Computed values

## PbMg2O4 in Imma
r2SCAN results
total magnetic moment per formula unit: 0.00 μB

## cubic AlGeNi2 in Fm-3m
r2SCAN results
total magnetic moment: 0.00 μB per formula unit

## monoclinic O3Tl2 in C2/m
r2SCAN results
total magnetic moment: 0.00 μB per formula unit

## orthorhombic Mo2P2Sb3 in Imm2
r²SCAN+rVV10 results
total spin moment: 0.00 μB per formula unit

## double perovskite AlO6Sr2Ta in Fm-3m
r²SCAN+rVV10 results
net moment per formula unit: 0.00 μB

## orthorhombic Cu8GeS6 in Pna21
r2SCAN results
total spin moment: 0.00 μB/formula unit

## tetragonal CrGe2 in I4/mmm
r2SCAN results
magnetic moment: 0.00 μB per formula unit

## K2CuAl3Te6 in C2/c
r2SCAN results
total magnetic moment: 0.00 μB/formula unit